{"formula": "4H-SiC", "case": "As–Mg defect pair (As_Si–Mg_Si)", "xc": "r2SCAN", "minimum computed energy of the pair at 4.36 Å relative to the pair at its shortest separation (total charge -1) [eV]": 0.17}
{"formula": "GaN", "case": "C–S defect pair (C_N–S_N)", "xc": "r2SCAN", "minimum computed energy of the pair at 4.5 Å relative to the pair at its shortest separation (total charge 0) [eV]": 0.11}
{"formula": "ZnO", "case": "Cl–Ga defect pair (Cl_O–Ga_Zn)", "xc": "r2SCAN", "minimum computed energy of the pair at 3.23 Å relative to the pair at its shortest separation (total charge +2) [eV]": -0.42, "minimum computed energy of the pair at 3.79 Å relative to the pair at its shortest separation (total charge +2) [eV]": -0.52, "minimum computed energy of the pair at 4.57 Å relative to the pair at its shortest separation (total charge +2) [eV]": -0.57}
{"formula": "bixbyite In2O3", "sg": "No. 206", "case": "W–Zn defect pair (W_In–Zn_In)", "xc": "r2SCAN", "minimum computed energy of the pair at 5.08 Å relative to the pair at its shortest separation (total charge +2) [eV]": 0.64, "minimum computed energy of the pair at 5.13 Å relative to the pair at its shortest separation (total charge +2) [eV]": 0.59}
{"formula": "2H-WS2", "case": "Ta–vacancy defect pair (Ta_W–v_S)", "xc": "r2SCAN", "minimum computed energy of the pair at 3.96 Å relative to the pair at its shortest separation (total charge -1) [eV]": 0.01, "minimum computed energy of the pair at 4.6 Å relative to the pair at its shortest separation (total charge -1) [eV]": 0.06, "minimum computed energy of the pair at 5.06 Å relative to the pair at its shortest separation (total charge -1) [eV]": 0.03}
{"formula": "diamond cubic Si", "sg": "Fd-3m", "case": "B on Si's site next to In on Si's site", "xc": "r2SCAN", "minimum computed energy of the pair at 3.85 Å relative to the pair at its shortest separation (total charge -2) [eV]": 0.04, "minimum computed energy of the pair at 4.52 Å relative to the pair at its shortest separation (total charge -2) [eV]": 0.07, "minimum computed energy of the pair at 5.45 Å relative to the pair at its shortest separation (total charge -2) [eV]": 0.01}